compound & symmetry & functional & result \\
\hline
NaNiO2 & P2/c & r²SCAN+U & cell volume V 157.1 Å³; number of formula units Z 4 \\
Nb8Ir & I4/mmm, no. 139 & SevenNet-l3i5 (machine-learned potential) & cell volume V 323.2 Å³; number of atoms in the cell 18; volume per atom 17.95 Å³ \\
Yb2RhWO6 & C2/m, no. 12 & r²SCAN+U & cell volume V 249.4 Å³; number of atoms in the cell 20; volume per atom 12.47 Å³ \\
ordered BeCd0.5Zn1.5Te3 & P3m1, no. 156 & PET-OMat-S (machine-learned potential) & cell volume V (12 atoms) 339.6 Å³; volume per atom 28.30 Å³ \\
Cu2ZnZrSe4 & I-42m, no. 121 & MACE-MPA-0 (machine-learned potential) & cell volume V 382.6 Å³; number of formula units Z 2 \\
copper(II) tantalate & P-421m, no. 113 & r2SCAN & cell volume V 206.4 Å³; number of formula units Z 2 \\
Ti3ZnB4 & P-6m2, no. 187 & r2SCAN & cell volume V 85.20 Å³; number of atoms in the cell 8 \\
LaYMn2Rh2P4 & C222, no. 21 & PBEsol & cell volume V (Z = 2) 305.0 Å³ \\
Rb2HfCl6 & R-3 & PET-OMat-S (machine-learned potential) & cell volume V (hexagonal axes, Z = 3) 849.8 Å³ \\
TiGeO4 & I-4m2, no. 119 & HSE06 & cell volume V 131.1 Å³; number of formula units Z 2 \\
Ta2WGa2 & P4/mbm, no. 127 & r2SCAN & cell volume V 158.9 Å³; number of formula units Z 2; volume per atom 15.89 Å³ \\
Hg7S2Se2Te3 & C2/m, no. 12 & r2SCAN & cell volume V 701.1 Å³; number of formula units Z 2 \\